tetragonal Ba2MgS2I2 (I4/mmm) was studied in LDA, where its computed bandgap energy equals 2.19 eV. Within HSE06 with spin-orbit coupling, tetragonal Al2BiSb (I-42d) is found to have a computed bandgap energy of 0.71 eV. Within CAM-B3LYP, tetragonal CuFeSe2 (P-42m) (on the r2SCAN structure) is found to have a computed bandgap energy of 4.05 eV. Within HSE06, cubic pyrochlore Y2Ge2O7 is found to have a computed bandgap energy of 5.19 eV.